Simulation summary

| Compound | Space group | Functional | Remark | Result |
|---|---|---|---|---|
| hexagonal PbZnNi6 | P-6m2, #187 | DFT-r2SCAN | another spin order may be lower | total magnetic moment 1.71 μB per formula unit |
| rhombohedral CoAlF6 | R-3, #148 | DFT-r2SCAN | another spin order may be lower | magnetic moment 4.0 μB per formula unit |
| monoclinic VCuF4 | P2_1, #4 | r2SCAN+U | - | magnetic moment 2.00 μB per formula unit |
| tetragonal In7TlP8S32 | P-4, #81 | HSE06+D3 | - | magnetic moment per formula unit 0.00 μB |
| monoclinic BiSb3S6 | P2_1/m, #11 | r2SCAN+rVV10 | - | magnetic moment 0.00 μB per formula unit |
| orthorhombic Be2SiO4 | Pmn2_1, #31 | DFT-r2SCAN | - | magnetic moment 0.00 μB/formula unit |
| Th3Ni4Ge4 | Immm | DFT-r2SCAN | - | total moment μ_tot 0.00 μB per formula unit |
| cubic RhFe2Ti | F-43m, #216 | WC | - | total magnetic moment 4.75 μB/formula unit |
| Cs2Bi8Se13 | P21/m | r2SCAN+rVV10 | - | total spin moment 0.00 μB/formula unit |
| monoclinic V12Ca3SrO32 | C2/m, #12 | DFT-HSE06 | the magnetic order is undecided | magnetic moment 4.00 μB/formula unit |
| tetragonal Al3CuCoIr | P4mm, #99 | DFT-PBEsol | - | magnetic moment 0.32 μB per formula unit |
| orthorhombic TcAs | Pnma, #62 | DFT-r2SCAN | - | total magnetic moment 0.00 μB per formula unit |
| monoclinic RbMnO4Te | C2/m, #12 | r2SCAN+U | - | M_tot per f.u. 0.00 μ_B |
| zinc blende GeSi | - | DFT-HSE06 | - | M_tot per f.u. 0.00 μ_B |
| orthorhombic In2CoY5 | Pbam, #55 | DFT-r2SCAN | - | magnetic moment 0.00 μB/formula unit |
| orthorhombic NbTa2LaN6 | Pnma, #62 | DFT-r2SCAN | - | total magnetic moment 0.00 μB/formula unit |